Crystal  Space group  Theory  CIELAB lightness  CIELAB a*  CIELAB yellow-blue coordinate b*  CIELAB chroma
intermetallic SrY<sub>3</sub>Rh<sub>8</sub>  #160  r2SCAN  83  7  4  8
intermetallic YZn<sub>3</sub>  #63  r2SCAN  79  0.00  1  1